r²SCAN+U run on V7InO18 in P1 finished: mean atomic volume = 20.4 A^3/atom
r²SCAN run on In4Ag5Ni in C2/m, +1.2% isotropic strain within the (001) plane finished: mean atomic volume = 20.8 A^3/atom